Simulation summary

Q: What does r²SCAN give for BaCa2Ag3 (P4/mmm)?
A: The nearest-neighbour bond length d(Ca–Ag) is 3.14 Å and the nearest-neighbour bond length d(Ba–Ag) is 3.55 Å.